crystal, space group, functional, remark, result, measured
Y2LuAlS6, "R3, No. 146", r2SCAN, -, D_calc 4.206 g cm⁻³; average nearest-neighbor distance ⟨dNN⟩ 2.523 Å; a 6.663 Å; c-axis length 17.62 Å; avg. NN distance at the Lu site (6 neighbors) 2.671 Å, -
alpha-MoTe2, -, optB86b-vdW, -, D_calc 7.67 g cm⁻³; signed distance to the hull of all other phases (positive above) -78 meV per atom, "density = 7.7 g/cm³ (hexagonal, 298 K)"
Ru6Si, "Cmcm, No. 63", r2SCAN, -, D_calc 11.38 g cm⁻³; signed distance to the hull of all other phases (positive above) 40 meV per atom; cohesion energy 6.21 eV per atom; density of states at the Fermi level 0.56 per eV per atom, -
Ti2Ir3CuSi4, "P-4m2, No. 115", r2SCAN, -, D_calc 9.575 g cm⁻³; average nearest-neighbor distance ⟨dNN⟩ 2.434 Å; a 3.695 Å; c-axis length 10.77 Å; avg. NN distance at the Ti site (16 neighbors) 3.082 Å, -
CoPd7Si4, P-62m, r2SCAN, -, D_calc 9.11 g cm⁻³; signed distance to the hull of all other phases (positive above) 60 meV per atom; cohesion energy 4.92 eV per atom; density of states at the Fermi level 0.17 per eV per atom, -
Hg2SeS, P3m1, r2SCAN, -, D_calc 7.63 g cm⁻³; signed distance to the hull of all other phases (positive above) 20 meV per atom; density of states at the Fermi level 0.01 per eV per atom, -
TlAlPAs, "Cc, No. 9", HSE06, -, D_calc 5.646 g cm⁻³; average nearest-neighbor distance ⟨dNN⟩ 2.456 Å; a 8.265 Å; b 8.264 Å; c-axis length 7.107 Å; angle β between the conventional lattice vectors a and c 125.2 °, -
Ir4CuB3, "Pmmm, No. 47", r2SCAN, -, D_calc 15.92 g cm⁻³; signed distance to the hull of all other phases (positive above) 8 meV per atom; cohesion energy 6.59 eV per atom; density of states at the Fermi level 0.31 per eV per atom, -
ordered SrIn2.5Al1.5, "P-4m2, No. 115", r2SCAN, -, D_calc 5.23 g cm⁻³, -
Ti3Cd2C2, "R-3m, No. 166", SCAN, -, D_calc 6.54 g cm⁻³; density of states at the Fermi level 0.32 per eV per atom, -
Nd2PtAl3, "R-3m, No. 166", r2SCAN, -, D_calc 7.66 g cm⁻³; signed distance to the hull of all other phases (positive above) 48 meV per atom; density of states at the Fermi level 0.47 per eV per atom, -
amorphous La0.73Y0.18Al0.09O1.5, -, r2SCAN+rVV10, a learned potential made the glass, material density 5.88 g cm⁻³, -
TiSi2P4, "R3m, No. 160", r2SCAN, -, D_calc 2.72 g cm⁻³; signed distance to the hull of all other phases (positive above) 77 meV per atom; cohesion energy 4.36 eV per atom, -
CoSe2, Pnma, r2SCAN, -, D_calc 6.90 g cm⁻³; cohesion energy 3.57 eV per atom; density of states at the Fermi level 0.364 per eV per atom, CoSe2 (Pa-3): density = 7.1618 g/cm³ (300 K)
amorphous Hf56Zr20La19Y5 oxide, -, r2SCAN+rVV10, a learned potential made the glass, material density 7.835 g cm⁻³; elastic modulus (E) 124.959 GPa; mean cationic coordination number ⟨CN⟩ 6.568; mean bond distance 2.209 Å; ΔE_form -3.737 eV per atom, -
Zr4CoCu3, Pmm2, r2SCAN, -, D_calc 7.38 g cm⁻³; signed distance to the hull of all other phases (positive above) 36 meV per atom; cohesion energy 5.05 eV per atom; density of states at the Fermi level 0.63 per eV per atom, -
non-crystalline Cu27N22Ta51, -, r2SCAN, a learned potential made the glass, material density 13.5 g cm⁻³, -
amorphous Zr0.87Y0.13O1.94, -, r2SCAN+rVV10, a learned potential made the glass, material density 5.587 g cm⁻³; elastic modulus (E) 139.254 GPa; mean cationic coordination number ⟨CN⟩ 6.640; mean bond distance 2.163 Å; ΔE_form -3.697 eV per atom, -
PtGa, P63/mmc, r2SCAN, -, D_calc 13.09 g cm⁻³; signed distance to the hull of all other phases (positive above) 291 meV per atom; cohesion energy 4.68 eV per atom; density of states at the Fermi level 0.34 per eV per atom, -
MoPt2, "I4/mmm, No. 139", r2SCAN, -, D_calc 17.69 g cm⁻³; average nearest-neighbor distance ⟨dNN⟩ 2.733 Å; a 2.760 Å; c-axis length 11.98 Å; average distance between Pt and its 12 nearest neighbours 2.803 Å, -
Sr6(O2)7, P-1, r2SCAN, -, D_calc 4.19 g cm⁻³; signed distance to the hull of all other phases (positive above) 63 meV per atom; cohesion energy 4.35 eV per atom, -
InSn4Sb, "P3m1, No. 156", PBEsol, -, D_calc 5.69 g cm⁻³; signed distance to the hull of all other phases (positive above) 39 meV per atom; density of states at the Fermi level 0.14 per eV per atom, -
YIn2AlN4, "Pm, No. 6", HSE06, -, D_calc 5.717 g cm⁻³; average nearest-neighbor distance ⟨dNN⟩ 2.038 Å; a 5.437 Å; b 3.480 Å; c-axis length 6.164 Å; angle β between the conventional lattice vectors a and c 90.55 °, -
ordered In2.5Al0.5O2, "C2/m, No. 12", r2SCAN, -, D_calc 6.69 g cm⁻³; cohesion energy 4.26 eV per atom; density of states at the Fermi level 0.142 per eV per atom, -